At the r2SCAN level, Li$_{2}$Au$_{4}$In$_{3}$ [C2/m, No. 12] shows a unit cell volume (18 atoms) of 332.8 Å³ and a volume per atom of 18.49 Å³. According to r2SCAN+rVV10, LiBrF$_{4}$ [P4/nmm, No. 129] has a unit-cell volume (12 atoms) of 183.2 Å³ and a volume per atom of 15.27 Å³.